Computed values

C1 Mn2 Sc2 Si2 in I4/mmm, tetragonal
functional: GGA-PBEsol
unit cell volume (Z = 2): 189.7 Å³
volume per atom: 13.55 Å³

Al1 Ba1 Ga2 Zn1 in Imm2, orthorhombic
functional: r²SCAN
cell volume (10 atoms): 221.4 Å³

Ti3TaNb2GeSi2 in Amm2
functional: r²SCAN
volume of the conventional unit cell: 287.8 Å³
number of atoms in the cell: 18

Ca1 Li2 Mg2 Si2 in R-3m, rhombohedral
functional: r²SCAN
unit cell volume (hexagonal axes): 415.4 Å³
number of formula units Z: 3
volume per atom: 19.78 Å³

Al1 Os2 Ta1 in Fm-3m, cubic
functional: LDA
volume of the conventional unit cell: 232.5 Å³
number of formula units Z: 4

NiAs-type PtBi in P6_3/mmc, hexagonal
functional: PET-OMAD-S (machine-learned potential)
unit cell volume: 90.34 Å³
number of atoms in the cell: 4
volume per atom: 22.58 Å³

As1 Ti2 in I4/mmm, tetragonal
functional: GGA-PBEsol
volume of the conventional unit cell: 185.7 Å³
number of formula units Z: 4

Cd1 F4 H2 in C2/m, monoclinic
functional: GGA-PBEsol
cell volume: 148.4 Å³
number of formula units Z: 2

Al1 Ge3 Si4 Ti4 in C2, monoclinic
functional: GGA-PBE
conventional cell volume: 365.9 Å³
number of atoms in the cell: 24

Ag1 As2 Au1 Ba2 in P-6m2, hexagonal
functional: GGA-PBEsol
volume of the unit cell: 159.6 Å³
number of atoms in the cell: 6

Cu1 K3 O1 in Pm-3m, cubic
functional: r2SCAN+rVV10
conventional cell volume (Z = 1): 142.6 Å³

Ti6Al2P in P-62m
functional: r²SCAN
volume of the conventional unit cell: 145.8 Å³
number of atoms in the cell: 9

Cs3 S4 Ta1 in I-43m, cubic
functional: GGA-PBE
volume of the unit cell (16 atoms): 623.8 Å³
volume per atom: 38.99 Å³

Ru1 Ta1 Ti1 W1 in P4mm, tetragonal
functional: vdW-DF2
unit-cell volume (Z = 1): 67.56 Å³

C1 N1 Nb2 W2 in P4mm, tetragonal
functional: PET-OMat-S (machine-learned potential)
conventional cell volume (Z = 1): 78.08 Å³
volume per atom: 13.01 Å³

Mg1 Ni6 Sc1 Ti4 in I4/mmm, tetragonal
functional: GGA-PBEsol
cell volume V (24 atoms): 329.5 Å³
volume per atom: 13.73 Å³

Fe3 Mo1 O12 Sr4 in P4/mmm, tetragonal
functional: MACE-MPA-0 (machine-learned potential)
conventional cell volume (Z = 1): 251.4 Å³

Cl2 F4 Rb2 W1 in C2/m, monoclinic
functional: r²SCAN
cell volume V: 385.2 Å³
number of atoms in the cell: 18

Ba4AsCl5 in Immm
functional: SOGGA
unit cell volume: 694.6 Å³
number of atoms in the cell: 20

TaMoCAs in P3m1
functional: AM05
volume of the unit cell: 53.17 Å³
number of atoms in the cell: 4
volume per atom: 13.29 Å³

Co2 Mn2 Si1 in R-3m, rhombohedral
functional: r²SCAN
cell volume (hexagonal axes): 173.6 Å³
number of atoms in the cell: 15

Al4SeS3 in Cm
functional: rev-vdW-DF2
volume of the unit cell: 363.6 Å³
number of formula units Z: 2
volume per atom: 22.72 Å³

TiYSc2O6 in R32
functional: MACE-MPA-0 (machine-learned potential)
conventional cell volume (hexagonal axes, 30 atoms): 366.3 Å³

Nb3Au in Pm-3n
functional: vdW-DF-cx
conventional cell volume: 139.3 Å³
number of atoms in the cell: 8
volume per atom: 17.41 Å³

Hf3 S12 Sn4 Zr1 in Pm, monoclinic
functional: GGA-PBEsol
unit cell volume: 458.2 Å³
number of formula units Z: 1

Ca3 In5 Ir1 in P-62m, hexagonal
functional: r²SCAN
unit cell volume (9 atoms): 225.4 Å³
volume per atom: 25.04 Å³

LaOH in R-3m
functional: GGA-PBEsol
unit cell volume (hexagonal axes): 274.9 Å³
number of formula units Z: 6

ordered Rb0.5Na0.5MgAs in P4mm, tetragonal
functional: LDA
volume of the conventional unit cell: 149.9 Å³
number of atoms in the cell: 6
volume per atom: 24.99 Å³

La1 P2 Rh2 in I4/mmm, tetragonal
functional: LDA
unit cell volume: 167.2 Å³
number of atoms in the cell: 10

I4 Li3 Tl1 in I-42m, tetragonal
functional: HSEsol
cell volume (Z = 2): 523.8 Å³
volume per atom: 32.74 Å³

O2 Si1 in Cmce, orthorhombic
functional: BKS (force field)
cell volume V: 841.2 Å³
number of atoms in the cell: 48

Cu3Zn2O5 in C2/m
functional: r²SCAN
unit cell volume: 199.6 Å³
number of atoms in the cell: 20